1. N$_2$ScZr (P4/mmm, tetragonal): HISS lowest zone-center optical phonon frequency (negative if imaginary) 258.6 cm-1